First-principles data

We ran r2SCAN on hexagonal Sc2Co3Ru [P63/mmc, hexagonal] and found that its plasma frequency is 3.21 eV, its rms Fermi velocity is 2.64 ×10⁵ m/s, its resistivity times mean free path is 14.1 ×10⁻¹⁶ Ω m², its lowest plasma frequency is 2.95 eV, its highest plasma frequency is 3.68 eV and its resistivity times mean free path along best axis is 11.4 ×10⁻¹⁶ Ω m². When substitutional P on the Si site (P_Si) in triclinic SrSiO3 [P-1, triclinic] (site 2i at 0.27 0.77 0.98) is calculated with r2SCAN with HSE06 band edges, the unpaired electrons (charge +1) is 0.00, the unpaired electrons (charge 0) is 1 and the unpaired electrons (charge -1) is 0.00. We ran PET-MAD-S 1.6 (machine-learned potential) on tetragonal TaSi3C2Ge2 [P-4m2, tetragonal] and found that its lowest optical phonon at the zone centre (negative if imaginary) is 53.46 cm⁻¹. When Ho6NpO12 [R-3] is calculated with r2SCAN, the volume is 14 Å³ per atom. We ran r2SCAN on orthorhombic CaCm2H8 [Immm, orthorhombic] and found that its hole mass (along a) is 0.098 m_e, its hole mass (along b) is 0.18 m_e and its hole mass (along c) is 30 m_e. We ran HSE06 on interstitial Ni (Ni_i) in non-crystalline SiN1.333 (mean over sites) (remark: this method failed its lab check in oxides; a learned potential made the glass; often metastable; the carrier often lies away from the defect) and found that its transition level above valence band (+3/+2) is -0.39 eV and its transition level below conduction band (+3/+2) is 4.60 eV. When the cubic Cu(100)/hexagonal BeO(10-10) interface is calculated with r2SCAN+rVV10 (remark: this method failed a lab check: work of separation), the work of separation is 0.881 J/m². We ran r2SCAN on hexagonal Fe2P and found that its formation energy is -0.3 eV per atom. When it is measured, the formation enthalpy is -39 kcal/mol (298 K). We ran r2SCAN on monoclinic CsRb2HgF6 [P21/c, monoclinic] and found that its energy above hull is 20 meV/atom, its cohesive energy is 3.10 eV/atom, its density is 4.72 g/cm³ and its formation energy with spin-orbit coupling is -2.315 eV/atom. We ran r2SCAN+rVV10 on orthorhombic LiSb2F7 [Pnma, orthorhombic] and found that its volume is 14 Å³ per atom. When V4O5F7 [P1] is calculated with r2SCAN+U, the mean Bader basin volume (V) is 7.0 Å³, the mean Bader basin volume (O) is 15.0 Å³ and the mean Bader basin volume (F) is 13.6 Å³. When tetragonal Y2SnSe [I41/amd, tetragonal] is calculated with r2SCAN+rVV10, the nearest neighbours (Y–Se) is 2.95 Å and the nearest neighbours (Y–Sn) is 3.00 Å.